Task: estimate the r2SCAN-L result for Sc2GeC [R3m].
Answer: volume of the unit cell (hexagonal axes, Z = 3) 199.7 Å³

Task: estimate the HSEsol result for Ca4CsP3 [P4/mmm].
Answer: unit cell volume (Z = 1) 266.8 Å³

Task: estimate the r2SCAN+rVV10 result for SnCuCo2Ge [Pmma].
Answer: volume of the unit cell (10 atoms) 137.6 Å³

Task: estimate the GGA-PBEsol result for SnCdO3 [Pnma].
Answer: unit-cell volume (20 atoms) 244.0 Å³ and volume per atom 12.20 Å³

Task: estimate the r2SCAN+rVV10 result for ThRaBr6 [C2/c].
Answer: cell volume V 1195 Å³, number of formula units Z 4 and volume per atom 37.34 Å³

Task: estimate the r2SCAN+rVV10 result for α-PbF2.
Answer: unit-cell volume 186.7 Å³ and number of formula units Z 4

Q: What does r²SCAN give for Ga2Ca3Si2 [Immm]?
A: The unit cell volume is 329.4 Å³, the number of atoms in the cell is 14 and the volume per atom is 23.53 Å³.

Task: estimate the GGA-PBEsol result for Ag2HfBaSb4 [P4mm].
Answer: unit cell volume (Z = 1) 208.2 Å³

Q: What does PBE+D3(BJ) give for InSe [P6_3/mmc]?
A: The cell volume is 100.1 Å³ and the number of atoms in the cell is 4.

Task: estimate the r²SCAN result for GaCuSi2P4 [Pmn2_1].
Answer: unit-cell volume (16 atoms) 294.2 Å³ and volume per atom 18.39 Å³

Task: estimate the GGA-PBEsol result for SnMnCa [P4/nmm].
Answer: unit cell volume (6 atoms) 140.7 Å³ and volume per atom 23.46 Å³

Task: estimate the r2SCAN+D3(BJ)-ATM result for SrCu2Al [C2/m].
Answer: cell volume V 166.1 Å³ and number of atoms in the cell 8